DFT results

PbSb2O6-type CaSb2O6 [P-31m, #162] was studied in r2SCAN, where its volume of the conventional unit cell equals 120.4 Å³ and its number of atoms in the cell equals 9.
Within PET-MAD-S 1.6 (machine-learned potential), WMoN2 [Pmm2, #25] is found to have a volume of the conventional unit cell of 40.38 Å³ and a number of formula units Z of 1.
RbCaBi [P4/nmm, #129] was studied in r²SCAN+rVV10, where its volume of the conventional unit cell equals 252.2 Å³, its number of atoms in the cell equals 6 and its volume per atom equals 42.04 Å³.
LaCo2C2 [I4/mmm, #139] was studied in PBE, where its volume of the conventional unit cell equals 123.3 Å³, its number of atoms in the cell equals 10 and its volume per atom equals 12.33 Å³.
Within r²SCAN+rVV10, C9H11N3O2S [P-1] is found to have a volume of the conventional unit cell (52 atoms) of 489.8 Å³.
Na4CuO3 [Cc] was studied in r²SCAN+U+rVV10, where its volume of the conventional unit cell equals 455.4 Å³, its number of formula units Z equals 4 and its volume per atom equals 14.23 Å³.
Y2Ni2Ga [Immm] was studied in r2SCAN, where its volume of the conventional unit cell (Z = 2) equals 183.5 Å³.
Li3Lu2ScTe6 [P-31m, #162] was studied in PBEsol, where its volume of the conventional unit cell equals 309.4 Å³, its number of formula units Z equals 1 and its volume per atom equals 25.78 Å³.
Ni2PdSn [P63/mmc, #194] was studied in PET-OMat-S (machine-learned potential), where its volume of the conventional unit cell equals 118.4 Å³ and its number of atoms in the cell equals 8.
Mg2TaN3 [Cmc21, #36] was studied in OFR2, where its volume of the conventional unit cell (Z = 4) equals 313.8 Å³ and its volume per atom equals 13.08 Å³.
MnSbO4 [Cmmm, #65] was studied in r²SCAN+rVV10, where its volume of the conventional unit cell (Z = 2) equals 134.4 Å³.
CaNiSi2 [R-3m, #166] was studied in r2SCAN, where its volume of the conventional unit cell (hexagonal axes) equals 208.6 Å³ and its number of formula units Z equals 3.
Mg2Ta2W4Ru3 [I4/mmm, #139] was studied in r2SCAN, where its volume of the conventional unit cell (22 atoms) equals 357.5 Å³ and its volume per atom equals 16.25 Å³.
HfTi2TaSi4 [Pmmm, #47] was studied in r2SCAN, where its volume of the conventional unit cell equals 124.7 Å³ and its number of atoms in the cell equals 8.
Within PBE, Y2PdInSn4 [P4/mmm, #123] is found to have a volume of the conventional unit cell of 192.8 Å³ and a number of atoms in the cell of 8.
RuCo2CuAl4 [R-3m, #166] was studied in PBEsol, where its volume of the conventional unit cell (hexagonal axes) equals 292.6 Å³ and its number of formula units Z equals 3.